Calculated properties

Calculations on monoclinic Ca2 O5 U1 (space group P2_1/c, monoclinic) with GGA-PBEsol yield a formation energy of -3.21 eV/atom.

Calculations on Fe9Al15O32 (space group C2) with r2SCAN+U yield an effective mass of holes in the b direction of 18 m₀.

Calculations on rhombohedral C21H15BiO6 (space group R3, rhombohedral) with r2SCAN+rVV10 yield a formation energy of -0.30 eV/atom.

Calculations on orthorhombic O4 Sn1 Zr1 (space group Cmmm, orthorhombic) (temperature: 300) with Boltzmann equation in r2SCAN yield an average κ_L (r2SCAN, 300 K) of 29.6 W/m-K, a lattice contribution to the thermal conductivity along the least conducting axis at 300 K, calculated by solving the BTE with the r²SCAN functional of 23.77 W/m-K, an anisotropy factor κ_lat(max)/κ_lat(min) at T = 300 K from the BTE with the r2SCAN meta-GGA of 1.67, a mean relative phonon linewidth at 300 K (BTE, r2SCAN) of 1.28 % and an off-diagonal share of the lattice thermal conductivity at 300 K from r2SCAN Boltzmann transport of 1.18 %.

Calculations on Sr-site La (LaSr) in Aurivillius-phase SrBi2Ta2O9 (space group Cmc2_1, orthorhombic) (under the most favorable growth conditions for the defect) with r2SCAN with HSE06 band edges (remark: further charges may be stable) yield a charge-state +1 formation energy (E_F at the VB maximum) of -2.96 eV and a charge-state 0 formation energy (E_F at the VB maximum) of 0.79 eV.

With HSE06 hybrid DFT, we obtain for SbHCl6 (space group P-1) a theoretical smallest valence-to-conduction band separation at the same k-point of 3.32 eV, a theoretical SOC-corrected band gap of 3.25 eV and a theoretical minimum direct band gap with spin-orbit coupling of 3.32 eV.

With r2SCAN meta-GGA, we obtain for tetragonal N1 Ni2 Ru1 Zn1 (space group P4/mmm, tetragonal) a mean atomic volume of 11.1 Å³ per atom.

Calculations on rhombohedral Al1 As1 Ga1 P1 (space group R3m, rhombohedral) (ε_[0001] = -2%, uniaxial) with GFN1-xTB (tight binding) yield a strain energy E_s of 3.077 meV/atom and a uniaxial stress σ (positive in tension) of -2.232 GPa.

With r2SCAN+SOC, we obtain for conduction-band electrons in orthorhombic Cu1 Na1 S3 Zr1 (space group Cmcm, orthorhombic) (remark: The undoped crystal's own electrons and holes change the coefficient by 10 μV/K or more up to 10¹⁸ per cm³ at 600 K and up to 10¹⁹ at 900 K, and the second set's often at heavier doping and lower temperature too. Those values hang on the gap, and on giving electrons and holes the same relaxation time. r2SCAN usually makes a gap too narrow. HSE06 gives these bands a gap of 1.40 eV) a thermopower at 600 K for a doping level of 1e+18 cm⁻³ of -678 μV K⁻¹, a thermopower at 600 K for a doping level of 1e+19 cm⁻³ of -496 μV K⁻¹, a thermopower at 600 K for a doping level of 1e+20 cm⁻³ of -300 μV K⁻¹ and a thermopower at 600 K for a doping level of 1e+21 cm⁻³ of -111 μV K⁻¹.

With r2SCAN+rVV10, we obtain for orthorhombic Bi3 Ga1 S6 (space group Cmc2_1, orthorhombic) (300 K) a cutoff frequency for 50% of the phonon heat transport in 100 nm grains of 32 cm-1 and a cutoff frequency for 90% of the phonon heat transport in 100 nm grains of 164 cm-1.

With r2SCAN+U and HSE06, we obtain for monoclinic In2 O7 V2 (space group Cm, monoclinic) (remark: signs depend on the cell's orientation) a piezoelectric charge constant (d11) of 3.5 pC/N, a piezoelectric charge constant (d12) of -1.9 pC/N, a piezoelectric charge constant (d13) of 2.7 pC/N, a piezoelectric charge constant (d15) of -8.5 pC/N, a piezoelectric charge constant (d24) of 2.1 pC/N and a piezoelectric charge constant (d26) of 0.7 pC/N.

With GGA-PBEsol, we obtain for tetragonal As2 In4 N1 P1 (space group P-4m2, tetragonal) a formation energy of -0.02 eV/atom.

With r2SCAN with HSE06 band edges, we obtain for Li-site Tb (TbLi) in triclinic Li4 O5 W1 (space group P-1, triclinic) (2i site at (0.07, 0.19, 0.7), under the growth conditions most favorable for the defect) (remark: further charges may be stable) a defect formation enthalpy with the Fermi energy at midgap of -0.89 eV.

Calculations on rhombohedral Ag3 S1 Te1 (space group R-3, rhombohedral) with r2SCAN meta-GGA yield an absolute value of eQV_zz/h at the sulfur nucleus of 33.4 MHz and a highest-frequency S NQR line of 16.7 MHz.

Calculations on PuRhBi (space group Pnma) with r2SCAN meta-GGA yield a theoretical SOC-corrected band gap of 0.00 eV.

Calculations on Nb4N5 on c-BN(001) with r2SCAN meta-GGA yield an interfacial energy of 3.33 J m⁻².

Calculations on orthorhombic Co2 In7 La3 (space group Cmmm, orthorhombic) with r2SCAN meta-GGA yield an In 5s PDOS per atom integrated over occupied states of 1.1, a band center ε_5s − E_F of occupied In states of -5.40 eV, an In 5p PDOS per atom integrated over occupied states of 2.1 and a band center ε_5p − E_F of occupied In states of -2.24 eV.

With r2SCAN shifted to the HSE06 gap, we obtain for monoclinic Ac1 La5 N6 (space group C2/m, monoclinic) a theoretical absorption onset relative to the band gap of 0.22 eV, a direct absorption edge (α = 10 μm⁻¹) of 1.10 eV, an absorption coefficient at 589 nm from direct transitions of 17 per μm and an ideal PCE at 0.5 μm absorber thickness (direct transitions only) of 20.8 %.

With DFT-LDA, we obtain for cubic Al1 In3 P4 (space group Pm-3m, cubic) a density of states within about 0.2 eV of the Fermi energy of 0.514 states/eV per atom.

Calculations on ScPt(110) (Pm-3m) on a ScPO4(110) (I4_1/amd) substrate with r2SCAN+rVV10 with HSE06 band edges (remark: this method failed a lab check: a barrier's change between two metals on one substrate) yield an electron Schottky barrier of 1.47 eV and a hole Schottky barrier of 5.24 eV.

With r2SCAN meta-GGA, we obtain for orthorhombic Ge2 Sc1 (space group Cmcm, orthorhombic) a (ρλ)_max (worst transport axis) of 20.0 ×10⁻¹⁶ Ω m².

With r2SCAN meta-GGA, we obtain for tetragonal B1 Ir2 Ni1 Y1 (space group P4/mmm, tetragonal) a (ρλ)_max (worst transport axis) of 52.7 ×10⁻¹⁶ Ω m².

With r2SCAN meta-GGA, we obtain for tetragonal O12 Sb4 Zr1 (space group I4/mmm, tetragonal) an absolute value of eQV_zz/h at the antimony nucleus of 156 MHz and a highest-frequency Sb NQR line of 44.3 MHz.

With r2SCAN shifted to the HSE06 gap+SOC, we obtain for CuAsTeSe (space group R3m) a n_o(589 nm) of 3.53 and a n_c(589 nm) of 2.90.

Calculations on UScPt6 (space group P4/mmm) with r2SCAN meta-GGA yield an average U Bader charge of 1.78 e, an average Sc Bader charge of 1.74 e and an average Pt Bader charge of -0.59 e.

With r2SCAN meta-GGA, we obtain for a Mg vacancy neighboring Mg-site Li (VMg–LiMg) in cubic Mg1 O1 (space group Fm-3m, cubic) (remark: the host may rearrange around Li_Mg–v_Mg(+1)) a transition level ε(0/1+) measured from the VBM of -0.09 eV.

With r2SCAN meta-GGA, we obtain for β-Sr2SiO4 (space group P21/c) a principal component of the electric field gradient at the silicon site of 1.19 ×10²¹ V/m² and a (V_xx − V_yy)/V_zz at the Si site of 0.74.

With GGA-PBEsol, we obtain for trigonal C1 Si1 Sn1 (space group P-3m1, trigonal) a density of states within about 0.2 eV of the Fermi energy of 0.136 states/eV per atom, a VRH shear modulus G of 46.10 GPa, a VRH-averaged elastic modulus E of 119.4 GPa, an elastic tensor component C11 of 181.3 GPa, an elastic tensor component C12 of 40.66 GPa and an elastic tensor component C13 of 51.69 GPa.

With r2SCAN meta-GGA, we obtain for tetragonal In6 Pd4 Sr1 (space group I-42m, tetragonal) a formation energy of -0.58 eV/atom.

With r2SCAN+rVV10 with HSE06 band edges, we obtain for P42/mnm MgF2(100) on P42/mnm MgTa2O6(100) a band offset VBM(MgF2) − VBM(MgTa2O6) of -2.46 eV and a band offset CBM(MgF2) − CBM(MgTa2O6) of 2.73 eV.

With r2SCAN shifted to the HSE06 gap, we obtain for tetragonal Ca1 F4 Zn1 (space group I4_1/amd, tetragonal) a n_o(589 nm) of 1.42 and a n_c(589 nm) of 1.45. Experiment gives Ca1 F4 Zn1 (I41/a) a refractive index of 1.465 (at 589 nm, in the basal plane) and a refractive index of 1.455 (at 589 nm, along c).

With r2SCAN meta-GGA, we obtain for a chemically disordered alloy of Nb1.5Bi0.5O5 (space group C2/c, monoclinic) an average Nb–O nearest-neighbor distance of 2.01 Å and an average Bi–O nearest-neighbor distance of 2.10 Å.